DFT results

We ran r²SCAN on orthorhombic Ca3P2Rh2 [Pbcm] and found that its mean Bader basin volume (Ca) is 13.9 Å³, its mean Bader basin volume (Rh) is 23.3 Å³ and its mean Bader basin volume (P) is 25.2 Å³.
When cubic CoMgNiSn [F-43m] is calculated with r²SCAN, the reflectance (450 nm) is 47 %, the reflectance (550 nm) is 43 %, the reflectance (633 nm) is 48 % and the reflectance (650 nm) is 49 %.